Computed values

DFT-r2SCAN run on Sc2CrMoN5 (space group P2_1/m) finished: unit cell volume = 415.8 Å³, number of formula units Z = 4, volume per atom = 11.55 Å³
PET-OMAD-S (machine-learned potential) run on LiPtAgGa (space group F-43m) finished: unit-cell volume = 235.9 Å³, number of atoms in the cell = 16
DFT-PBEsol run on Cu4ZnCdSn2S8 (space group C2) finished: unit cell volume = 642.8 Å³, number of formula units Z = 2
DFT-r2SCAN run on AlB2 (space group P6/mmm) finished: cell volume V = 25.27 Å³, number of atoms in the cell = 3, volume per atom = 8.422 Å³
PET-MAD-S 1.6 (machine-learned potential) run on SnPb3C2Ge2 (space group R3m) finished: cell volume V (hexagonal axes) = 557.4 Å³, number of atoms in the cell = 24, volume per atom = 23.23 Å³
DFT-PBEsol run on In3O4Cl (space group P4/mmm) finished: volume of the conventional unit cell (Z = 1) = 123.1 Å³
DFT-r2SCAN run on Sc7CCl12 (space group R3) finished: volume of the unit cell (hexagonal axes) = 1294 Å³, number of formula units Z = 3
PET-OMat-S (machine-learned potential) run on ordered Zr0.5Ti0.5N (space group P-6m2) finished: unit cell volume (4 atoms) = 43.65 Å³, volume per atom = 10.91 Å³
r²SCAN+rVV10 run on HgZn3Te4 (space group Pmn2_1) finished: volume of the unit cell = 473.4 Å³, number of formula units Z = 2
DFT-HSE06 run on Mn2Pb (space group P6_3/mmc) (remark: doubtful) finished: unit cell volume = 129.0 Å³, number of atoms in the cell = 6
optB88-vdW run on Bi2MnTe4 (space group R-3m) finished: unit cell volume (hexagonal axes, 21 atoms) = 678.9 Å³
DFT-r2SCAN run on ScGeO (space group P4/nmm) finished: unit cell volume = 93.78 Å³, number of atoms in the cell = 6
DFT-PBEsol run on beta-PbF2 finished: unit cell volume (12 atoms) = 204.5 Å³
DFT-HSE06 run on CoIr5 (space group P4/mmm) finished: unit-cell volume (Z = 1) = 82.94 Å³
PET-OMat-S+D3(BJ) (machine-learned potential) run on wurtzite ZnTe (space group P6_3mc) finished: cell volume V (Z = 2) = 112.9 Å³, volume per atom = 28.22 Å³
r²SCAN+rVV10 run on In3SbS6 (space group P2_1/m) finished: unit cell volume = 459.4 Å³, number of formula units Z = 2, volume per atom = 22.97 Å³